Within r²SCAN, AlB2-type NbB2 is found to have a cell volume V of 27.69 Å³ and a number of atoms in the cell of 3.
As2SSe2 in R-3m was studied in DFT-LDA, where its unit cell volume (hexagonal axes) equals 321.3 Å³ and its number of formula units Z equals 3.
Within GGA-PBEsol, In2Al4P3Sb3 in P3m1 is found to have a unit-cell volume (Z = 1) of 314.7 Å³.
Within GGA-PBE, CaRu2P2 (calcium ruthenium phosphide) in I4/mmm is found to have a unit cell volume (10 atoms) of 163.1 Å³.
Within r²SCAN+rVV10, KBrF6 in R-3m is found to have a unit cell volume (hexagonal axes, 24 atoms) of 348.0 Å³.
orthorhombic GeS2 in Fdd2 was studied in DFT-LDA, where its conventional cell volume equals 1717 Å³ and its number of formula units Z equals 24.
GaAlPSb in R3m was studied in PET-MAD-S 1.6 (machine-learned potential), where its volume of the conventional unit cell (hexagonal axes) equals 293.8 Å³, its number of formula units Z equals 3 and its volume per atom equals 24.48 Å³.
NaCu4O4 (sodium copper oxide) in P-3m1 was studied in MACE-MPA-0 (machine-learned potential), where its unit cell volume equals 112.4 Å³ and its number of formula units Z equals 1.
Cs2InH5 in P4/mmm was studied in r²SCAN+rVV10, where its volume of the unit cell equals 172.2 Å³ and its number of atoms in the cell equals 8.
Cd2TlAlCl4 (cadmium thallium aluminum chloride) in Cm was studied in r²SCAN, where its unit cell volume equals 478.9 Å³ and its number of formula units Z equals 2.
Within optB88-vdW, Pb3C2Ge in Imm2 is found to have a volume of the conventional unit cell of 290.9 Å³, a number of atoms in the cell of 12 and a volume per atom of 24.24 Å³.
AlGa4AsSb4 in Cm was studied in r²SCAN, where its unit cell volume (20 atoms) equals 554.1 Å³.
YHfCu2Si4 (yttrium hafnium copper silicide) in P4mm was studied in PET-MAD-S 1.6 (machine-learned potential), where its volume of the conventional unit cell (Z = 1) equals 131.3 Å³.
the Mn-Ir-Ni compound Mn6IrNi in P4/mmm was studied in DFT-LDA, where its volume of the unit cell (8 atoms) equals 84.62 Å³.
Pb3Zr2SnO9 (lead zirconium tin oxide) in P3m1 was studied in SevenNet-0+D3(BJ) (machine-learned potential), where its cell volume (Z = 1) equals 219.0 Å³.
Within r²SCAN, InGaSbAs in P4/nmm is found to have a cell volume (8 atoms) of 191.3 Å³.